First-principles data

According to MACE-MPA-0 (machine-learned potential), MgSO (R3) has a unit cell volume (hexagonal axes, 36 atoms) of 501.9 Å³.

At the MACE-MPA-0+D3(BJ) (machine-learned potential) level, BiCsO6Zr2 (P4/mmm) shows a unit cell volume of 148.1 Å³ and a number of formula units Z of 1.

At the SevenNet-l3i5 (machine-learned potential) level, In2Ga3AlSb6 (P3m1) shows a unit-cell volume of 386.6 Å³, a number of formula units Z of 1 and a volume per atom of 32.22 Å³.

At the SevenNet-0 (machine-learned potential) level, CaInLa2S (P4/mmm) shows a cell volume V of 160.8 Å³ and a number of formula units Z of 1.

According to r2SCAN, NOZr4 (I4_1md) has a cell volume of 385.4 Å³, a number of formula units Z of 4 and a volume per atom of 16.06 Å³.

According to r²SCAN+D3(BJ), Po3Se8Te (P2/m) has a volume of the unit cell of 348.2 Å³ and a number of atoms in the cell of 12.

According to vdW-DF-cx, GeSe2Sn (Pmc2_1) has a unit cell volume of 194.7 Å³ and a number of formula units Z of 2.

At the MACE-MPA-0 (machine-learned potential) level, BaFe2Se4 (I4/m) (remark: not the ground state) shows a unit-cell volume of 334.8 Å³ and a number of formula units Z of 2.

According to r²SCAN+U, CoF5Li3 (P3) has a unit-cell volume (Z = 3) of 254.3 Å³ and a volume per atom of 9.420 Å³.

According to PBE, AgBr2Cs (Cmcm) has a unit-cell volume of 574.7 Å³ and a number of atoms in the cell of 16.

At the SevenNet-l3i5 (machine-learned potential) level, Bi2Sb6Sn3 (R3m) shows a unit cell volume (hexagonal axes) of 1054 Å³ and a number of formula units Z of 3.

According to BLYP, LiO3Ta (P4/mbm) has a conventional cell volume (10 atoms) of 118.8 Å³.

At the PBE level, CNb2S MAX phase shows a conventional cell volume (Z = 2) of 111.1 Å³ and a volume per atom of 13.89 Å³.

According to r2SCAN, Hf4ZrN5 (R-3m) has a volume of the unit cell (hexagonal axes) of 355.8 Å³, a number of formula units Z of 3 and a volume per atom of 11.86 Å³.

According to r2SCAN, As3Ca2Pt6 (P-62m) has a unit cell volume of 203.8 Å³ and a number of formula units Z of 1.

At the r2SCAN level, As6Ba6Hg3KNa5Ra3S6 (P31m) shows a unit cell volume (Z = 1) of 978.3 Å³.